First-principles data

According to PBEsol, Y2Pd6In (P-3m1) (remark: doubtful) has a density of states within about 0.2 eV of the Fermi energy of 0.384 states/eV per atom.
At the PBEsol level, CaAuB (P-6m2) (on the lattice of CaIrB) shows a density of states within about 0.2 eV of the Fermi energy of 0.578 states/eV per atom, a direction-averaged Drude plasma frequency of 6.866 eV, an ω_p (basal plane) of 8.262 eV, a Drude plasma energy ħω_p along the c axis of 2.214 eV, a (ρλ)_avg over directions of 8.863 10⁻¹⁶ Ω m² and a basal-plane ρλ of 6.306 10⁻¹⁶ Ω m².
At the HSE06 level, PdAg5 (Cmmm) (+2.4% biaxial strain in the (100) plane) shows a density of states within about 0.2 eV of the Fermi energy of 0.219 states/eV per atom, an energy relative to the unstrained structure of 5.569 meV atom⁻¹ and an avg. in-plane stress (+ = tension) of 1.805 GPa.
At the BEEF-vdW level, CdHgZnTe3 (I4mm) (at 1 GPa) shows a density of states within about 0.2 eV of the Fermi energy of 0.541 states/eV per atom.
According to TM, YPtZnAl2 (I4mm) has a density of states within about 0.2 eV of the Fermi energy of 0.503 states/eV per atom.
At the rVV10 level, MoVS4 (P2/m) shows a density of states within about 0.2 eV of the Fermi energy of 0.611 states/eV per atom.
According to AM05, Au6GaBi (Pmm2) has a density of states within about 0.2 eV of the Fermi energy of 0.303 states/eV per atom.
According to r2SCAN, AuAsTe4 (C2/m) (at 4.5 GPa) has a density of states within about 0.2 eV of the Fermi energy of 0.439 states/eV per atom.
At the r2SCAN+rVV10 level, La2Ni2Sn (100) (P4/mbm) (7.5 Å film) (remark: doubtful) shows a density of states within about 0.2 eV of the Fermi energy of 0.716 states/eV per atom.
According to HSE06, CsCl-type PdIn (+2.25% uniaxial strain along [111], other dimensions held) has a density of states within about 0.2 eV of the Fermi energy of 0.270 states/eV per atom, an average electron speed at the Fermi level of 12.80 10⁵ m/s, an energy relative to the unstrained structure of 5.885 meV atom⁻¹ and a longitudinal stress in uniaxial tension (+) or compression (−) of 4.178 GPa.
At the TASK level, Ta2IrAl5 (C2/m) (+3.6% uniaxial strain along [010], other dimensions held) shows a density of states within about 0.2 eV of the Fermi energy of 0.449 states/eV per atom.
At the MS0 level, Nb3In (Pm-3n) (+2% biaxial strain in the (001) plane) shows a density of states within about 0.2 eV of the Fermi energy of 1.429 states/eV per atom, an energy relative to the unstrained structure of 11.04 meV atom⁻¹ and an avg. in-plane stress (+ = tension) of 4.889 GPa.
At the PBEsol level, YSc2Sb3 (I4/mmm) shows a density of states within about 0.2 eV of the Fermi energy of 0.180 states/eV per atom, a Voigt–Reuss–Hill shear modulus of 36.94 GPa, a Hill-averaged Young's modulus of 94.01 GPa, a C11 of 114.5 GPa, a C12 of 69.67 GPa and a C13 of 20.87 GPa.
According to LDA, Heusler FeCo2Ge (Fm-3m) (+2% biaxial strain in the (001) plane) (remark: doubtful: the average over energy may be far from the value at the Fermi level itself, and can even change the other way) has a density of states within about 0.2 eV of the Fermi energy of 1.246 states/eV per atom.
At the SG4 level, MgTaBi (P4/nmm) (on the lattice of MgHfBi) shows a density of states within about 0.2 eV of the Fermi energy of 0.789 states/eV per atom.
According to LDA, Tl2SbBi (I-42d) has a density of states within about 0.2 eV of the Fermi energy of 0.200 states/eV per atom.
According to r2SCAN+SOC, W2Ta3Ni (P4/mmm) has a density of states within about 0.2 eV of the Fermi energy of 0.918 states/eV per atom.
At the PBEsol+SOC level, χ-WCo3 (-3% biaxial strain in the (0001) plane) shows a density of states within about 0.2 eV of the Fermi energy of 0.906 states/eV per atom, a largest atomic spin magnetic moment of 0.243 Bohr magnetons and a maximum magnitude of the site-projected orbital moment of 0.008 Bohr magnetons.
At the r2SCAN level, CuAgNiSn2 (P3m1) shows a density of states within about 0.2 eV of the Fermi energy of 0.311 states/eV per atom.
At the HISS level, TaV8Mo (C2/m) shows a density of states within about 0.2 eV of the Fermi energy of 0.970 states/eV per atom.
At the rMS-RPBEl level, Sc2S (P-3m1) shows a density of states within about 0.2 eV of the Fermi energy of 1.044 states/eV per atom and an average electron speed at the Fermi level of 2.354 10⁵ m/s.
At the optPBE-vdW level, MnAg3Zn4 (P4/mmm) shows a density of states within about 0.2 eV of the Fermi energy of 0.331 states/eV per atom, a spin polarisation near the Fermi level of -20.00 % and a largest atomic spin magnetic moment of 2.684 Bohr magnetons.
According to r2SCAN, YAgAl (P-6m2) has a density of states within about 0.2 eV of the Fermi energy of 0.425 states/eV per atom, a Voigt–Reuss–Hill shear modulus of 45.20 GPa, a Hill-averaged Young's modulus of 113.8 GPa, a total-energy difference E − E_Imm2 of 20.28 meV atom⁻¹, a Voigt-Reuss-Hill Poisson ratio ν_VRH of 0.259 and a longitudinal sound velocity v_l (polycrystalline) of 4.924 km/s.
At the PBEsol level, Co2Pd2Cu3 (Imm2) (+2% uniaxial strain along [100]) shows a density of states within about 0.2 eV of the Fermi energy of 1.056 states/eV per atom, a spin polarisation near the Fermi level of -69.42 %, a largest atomic spin magnetic moment of 1.839 Bohr magnetons, an energy relative to the unstrained structure of 2.886 meV atom⁻¹ and a longitudinal stress in uniaxial tension (+) or compression (−) of 3.570 GPa.
At the MS-PBEl level, Y2Co5P2 (P4/mmm) shows a density of states within about 0.2 eV of the Fermi energy of 0.339 states/eV per atom, a spin polarisation near the Fermi level of 1.42 % and a largest atomic spin magnetic moment of 1.268 Bohr magnetons.
At the HSE06 level, Hf2TaS3Te3 (P3m1) shows a density of states within about 0.2 eV of the Fermi energy of 0.288 states/eV per atom.
According to LDA, SrNiSiN (100) (P4/nmm) (7.5 Å film) has a density of states within about 0.2 eV of the Fermi energy of 0.285 states/eV per atom.
According to HSE06, Rh4NiCu5 (P3m1) has a density of states within about 0.2 eV of the Fermi energy of 0.442 states/eV per atom, a spin polarisation near the Fermi level of 1.74 % and a largest atomic spin magnetic moment of 1.172 Bohr magnetons.
According to LDA, RhPd (P-6m2) (on the lattice of PtPd) has a density of states within about 0.2 eV of the Fermi energy of 2.212 states/eV per atom, an average electron speed at the Fermi level of 2.493 10⁵ m/s and a largest atomic spin magnetic moment of 0.000 Bohr magnetons.
According to WC, Pt2CuIn (P4/mmm) has a density of states within about 0.2 eV of the Fermi energy of 0.258 states/eV per atom and an average electron speed at the Fermi level of 6.027 10⁵ m/s.
According to LDA, MgNiP (P-6m2) has a density of states within about 0.2 eV of the Fermi energy of 0.387 states/eV per atom and an average electron speed at the Fermi level of 7.261 10⁵ m/s.
At the r2SCAN+SOC level, YCu4P2 (001) (P42/mnm) (3.7 Å film) shows a density of states within about 0.2 eV of the Fermi energy of 0.411 states/eV per atom.